With r2SCAN meta-GGA, we obtain for TiTc2 [I4/mmm] a total magnetic moment per formula unit of 0.00 μB.